r2SCAN meta-GGA predicts that Mn2P2S7 (space group No. 5) (T = 600 K) has a force from third-order IFCs as % of that from second-order IFCs at classical thermal displacements of 24, a percentage of the inverse lifetime of heat-carrying phonons due to four-phonon collisions of 26 and a percentage contribution of tunneling to thermal conductivity of 19.
r2SCAN meta-GGA gives MgCr4Se8 (space group F-43m) (at 600 K) a force from third-order IFCs as % of that from second-order IFCs at classical thermal displacements of 29, a percentage of the inverse lifetime of heat-carrying phonons due to four-phonon collisions of 16 and a percentage contribution of tunneling to thermal conductivity of 10.
r2SCAN meta-GGA predicts that Al8C7Zr (space group No. 166) (T = 600 K) has a force from third-order IFCs as % of that from second-order IFCs at classical thermal displacements of 18, a percentage of the inverse lifetime of heat-carrying phonons due to four-phonon collisions of 8 and a percentage contribution of tunneling to thermal conductivity of 7.
r2SCAN meta-GGA gives BiP3O9 (space group P21/c) (at 300 K) a force from third-order IFCs as % of that from second-order IFCs at classical thermal displacements of 13.
r2SCAN meta-GGA gives rhombohedral Ca3SiO5 (space group R3m) (at 600 K) a force from third-order IFCs as % of that from second-order IFCs at classical thermal displacements of 22, a percentage of the inverse lifetime of heat-carrying phonons due to four-phonon collisions of 20 and a percentage contribution of tunneling to thermal conductivity of 47.
r2SCAN+U predicts that Fe2O5Ti (space group No. 15) (T = 300 K) has a force from third-order IFCs as % of that from second-order IFCs at classical thermal displacements of 15, a percentage of the inverse lifetime of heat-carrying phonons due to four-phonon collisions of 11 and a percentage contribution of tunneling to thermal conductivity of 15.
r2SCAN+rVV10 gives ZnMnTe2 (space group R3m) (at 300 K) a force from third-order IFCs as % of that from second-order IFCs at classical thermal displacements of 23, a percentage of the inverse lifetime of heat-carrying phonons due to four-phonon collisions of 28 and a percentage contribution of tunneling to thermal conductivity of 1.
r2SCAN+U gives FFeO3Te (space group No. 14) (T = 300 K) a force from third-order IFCs as % of that from second-order IFCs at classical thermal displacements of 16, a percentage of the inverse lifetime of heat-carrying phonons due to four-phonon collisions of 6 and a percentage contribution of tunneling to thermal conductivity of 8.
r2SCAN+rVV10 predicts that Ba6SSe2Te3 (space group No. 12) (T = 600 K) has a force from third-order IFCs as % of that from second-order IFCs at classical thermal displacements of 28, a percentage of the inverse lifetime of heat-carrying phonons due to four-phonon collisions of 16 and a percentage contribution of tunneling to thermal conductivity of 12.
r2SCAN+rVV10 predicts that ordered AlSb0.5P0.5 (space group No. 122) (T = 600 K) has a force from third-order IFCs as % of that from second-order IFCs at classical thermal displacements of 23, a percentage of the inverse lifetime of heat-carrying phonons due to four-phonon collisions of 14 and a percentage contribution of tunneling to thermal conductivity of 1.
r2SCAN meta-GGA gives Co4CuGaS8 (space group No. 216) (T = 300 K) a force from third-order IFCs as % of that from second-order IFCs at classical thermal displacements of 13, a percentage of the inverse lifetime of heat-carrying phonons due to four-phonon collisions of 5 and a percentage contribution of tunneling to thermal conductivity of 1.
r2SCAN meta-GGA gives AgO7Si2Zr (space group No. 5) (T = 300 K) a force from third-order IFCs as % of that from second-order IFCs at classical thermal displacements of 14, a percentage of the inverse lifetime of heat-carrying phonons due to four-phonon collisions of 19 and a percentage contribution of tunneling to thermal conductivity of 18.